| formula | symmetry | system | method | average isomer shift relative to InSb [mm/s] |
|---|---|---|---|---|
| Co3Sb4O6F6 | R3 | recoil-free γ-ray resonance absorption by antimony-121 | r2SCAN | -4.78 |
| Ca3InSb3 | Pnma | recoil-free γ-ray resonance absorption by antimony-121 | r2SCAN+rVV10 | 0.89 |
| MnSb4S7 | C2/m | 121Sb Mössbauer spectrum | r2SCAN+rVV10 | -7.01 |
| YSb4Te7 | P-3m1 | recoil-free γ-ray resonance absorption by antimony-121 | r2SCAN+rVV10 | -5.86 |